Compound	Symmetry	Method	D(EF) [per eV per atom]
Ru2YSiC	Cmcm	r²SCAN	0.45
Pd6Na2P	Fm-3m	r²SCAN	0.25